Computed values

crystal	symmetry	functional	result
AuLaSSb	#166	r2SCAN+rVV10	computed SOC-corrected band gap 0.00 eV
Au3Ga4NaS8	#3	r2SCANh	computed SOC-corrected band gap 2.45 eV; ρ_calc 5.32 g/cm^3; energy relative to competing phases 86 meV atom⁻¹
Co3Pt4Rh	#51	DFT-r2SCAN	computed SOC-corrected band gap 0.00 eV
Ba15Ir4O45Sc16	#12	DFT-HSE06	computed SOC-corrected band gap 2.97 eV